Calculated properties

Crystal & Space group & Functional & Result \\
\hline
1T-PtSe$_{2}$ & P-3m1 & r²SCAN+rVV10 & pressure coefficient of the highest-frequency mode -1.8 cm-1/GPa; −d ln ω$_{max}$/d ln V -0.17; lowest Grüneisen parameter among modes from 50 cm-1 upward -0.22; K 21 GPa \\
CdZn$_{4}$Te$_{4}$S & Imm2 & r²SCAN+rVV10 & pressure coefficient of the highest-frequency mode 8.9 cm-1/GPa; −d ln ω$_{max}$/d ln V 1.58; lowest Grüneisen parameter among modes from 50 cm-1 upward -1.4; K 54 GPa \\
Cu2Ti3O8 & C2/m & DFT-r2SCAN & pressure coefficient of the highest-frequency mode 3.7 cm-1/GPa; −d ln ω$_{max}$/d ln V 0.69; lowest Grüneisen parameter among modes from 50 cm-1 upward -0.22; K 130 GPa \\
ZrCrSi & Pnma & DFT-r2SCAN & pressure coefficient of the highest-frequency mode 4.4 cm-1/GPa; −d ln ω$_{max}$/d ln V 1.46; lowest Grüneisen parameter among modes from 50 cm-1 upward 0.7; K 124 GPa \\
Ti$_{5}$CuSb$_{2}$ & I4/mcm & DFT-r2SCAN & pressure coefficient of the highest-frequency mode 4.5 cm-1/GPa; −d ln ω$_{max}$/d ln V 1.55; lowest Grüneisen parameter among modes from 50 cm-1 upward -0.5; K 121 GPa \\
CaZn2Sb2 & P-3m1 & r²SCAN+rVV10 & pressure coefficient of the highest-frequency mode 5.2 cm-1/GPa; −d ln ω$_{max}$/d ln V 1.41; lowest Grüneisen parameter among modes from 50 cm-1 upward 1.4; K 52 GPa \\
NaPrO$_{2}$ & I4$_{1}$/amd & DFT-r2SCAN & pressure coefficient of the highest-frequency mode 3.5 cm-1/GPa; −d ln ω$_{max}$/d ln V 0.70; lowest Grüneisen parameter among modes from 50 cm-1 upward -1.1; K 78 GPa \\
Ba$_{2}$Mn$_{3}$As$_{2}$O$_{2}$ & I4/mmm & DFT-r2SCAN & pressure coefficient of the highest-frequency mode 7.7 cm-1/GPa; −d ln ω$_{max}$/d ln V 1.22; K 63 GPa \\